{"compound": "monoclinic Fe4B3", "space_group": "C2/c", "method": "PBEsol", "cell volume V (28 atoms) [Å³]": 231.5, "volume per atom [Å³]": 8.269}
{"compound": "tetragonal CuAgAl", "space_group": "I4mm", "method": "r2SCAN", "cell volume V (6 atoms) [Å³]": 85.86, "volume per atom [Å³]": 14.31}
{"compound": "orthorhombic BaSrCdBr6", "space_group": "Imm2", "method": "PET-MAD-S 1.6 (machine-learned potential)", "cell volume V [Å³]": 599.1, "number of atoms in the cell": 18, "volume per atom [Å³]": 33.28}
{"compound": "rhombohedral TiV4Al2C3", "space_group": "R-3m", "method": "r2SCAN", "cell volume V (hexagonal axes) [Å³]": 346.2, "number of atoms in the cell": 30}
{"compound": "orthorhombic Mg(BF4)F", "space_group": "Cmc21", "method": "r2SCAN+rVV10", "cell volume V [Å³]": 373.0, "number of formula units Z": 4}
{"compound": "YAH (yttrium orthoaluminate)", "method": "PBEsol", "cell volume V (10 atoms) [Å³]": 116.9, "volume per atom [Å³]": 11.69}
{"compound": "tetragonal arsenic", "space_group": "P4/mmm", "method": "PBE+D3(BJ)", "cell volume V (1 atom) [Å³]": 19.53, "volume per atom [Å³]": 19.53}
{"compound": "triclinic Ag4GaAl", "space_group": "P-1", "method": "r2SCAN", "cell volume V [Å³]": 200.2, "number of formula units Z": 2, "volume per atom [Å³]": 16.68}
{"compound": "monoclinic Sc5BiSb3Te", "space_group": "Cm", "method": "MACE-MPA-0 (machine-learned potential)", "cell volume V [Å³]": 519.4, "number of formula units Z": 2}
{"compound": "rhombohedral ThC6", "space_group": "R-3m", "method": "r2SCAN", "cell volume V (hexagonal axes, 21 atoms) [Å³]": 228.5}
{"compound": "Y3Pt2Ga", "space_group": "P4/mmm", "method": "PBEsol", "cell volume V (6 atoms) [Å³]": 126.8}
{"compound": "monoclinic Sr2AgB2S6", "space_group": "C2/m", "method": "PET-OMAD-S (machine-learned potential)", "cell volume V (22 atoms) [Å³]": 454.4}
{"compound": "monoclinic Ca2PdSn3", "space_group": "Cm", "method": "r2SCAN", "cell volume V (12 atoms) [Å³]": 304.8}
{"compound": "tetragonal Ba2ZrS2Te2", "space_group": "I4/mmm", "method": "PBEsol", "cell volume V [Å³]": 425.7, "number of atoms in the cell": 14}
{"compound": "monoclinic Cu2TaNbO6", "space_group": "C2/m", "method": "MACE-MPA-0 (machine-learned potential)", "cell volume V [Å³]": 585.0, "number of formula units Z": 4, "volume per atom [Å³]": 14.62}
{"compound": "tetragonal YZrPb", "space_group": "P4/nmm", "method": "PBEsol", "cell volume V (6 atoms) [Å³]": 155.6}